Computed values

Within vdW-DF-cx, Bi1 Cu1 (space group Pmma) is found to have a D_calc of 10.65 g cm⁻³ and an electronic density of states at the Fermi level N(E_F) of 0.35 per eV per atom.
Within r²SCAN+rVV10, As1 Li1 Yb1 (space group Pnma) is found to have a D_calc of 7.23 g cm⁻³, a ΔE vs. competing phases of 8 meV/atom, an energy of cohesion of 3.52 eV/atom and an electronic density of states at the Fermi level N(E_F) of 0.22 per eV per atom.
K2NiO3 (space group Immm) was studied in r²SCAN+rVV10, where its D_calc equals 3.23 g cm⁻³, its ΔE vs. competing phases equals 128 meV/atom, its energy of cohesion equals 3.75 eV/atom and its electronic density of states at the Fermi level N(E_F) equals 0.26 per eV per atom.
Within r2SCAN, BaNiS2 (space group P4/nmm) is found to have a D_calc of 4.82 g cm⁻³, a ΔE vs. competing phases of 22 meV/atom, an energy of cohesion of 4.58 eV/atom and an electronic density of states at the Fermi level N(E_F) of 0.30 per eV per atom. As measured, BaNiS2 (P4/nmm) has a density of 4.94 g/cm³ (tetragonal, single crystal, directly measured density).
Within PBE, molybdenum(IV) sulfide (space group C2/m) is found to have a D_calc of 4.04 g cm⁻³, a ΔE vs. competing phases of 182 meV/atom, an energy of cohesion of 4.85 eV/atom and an electronic density of states at the Fermi level N(E_F) of 0.14 per eV per atom. In the lab, MoS2 (molybdenite, P63/mmc) shows a density of 4.9982 g/cm³ (299 K, X-ray diffraction). In the lab, MoS2 (molybdenite-2H, P63/mmc) shows a cohesive energy of 1488.1 kJ/mol (298 K, enthalpy of atomisation from thermochemical data).
H6 Mg1 Mn1 Rb2 (space group P-3m1) was studied in r2SCAN, where its D_calc equals 2.75 g cm⁻³ and its energy of cohesion equals 2.30 eV/atom.
Within r2SCAN, Al1 F6 Li2 Rb1 (space group Immm) is found to have a D_calc of 3.12 g cm⁻³ and an energy of cohesion of 4.72 eV/atom.
chromium diiodide (space group P-31m) was studied in r²SCAN+rVV10, where its D_calc equals 5.46 g cm⁻³, its ΔE vs. competing phases equals 63 meV/atom, its energy of cohesion equals 2.75 eV/atom and its electronic density of states at the Fermi level N(E_F) equals 0.48 per eV per atom. Experiment gives CrI2 (phase not stated) a density of 5.1 g/cm³ (298 K) and a cohesive energy of 2.65 eV per atom (heats of formation).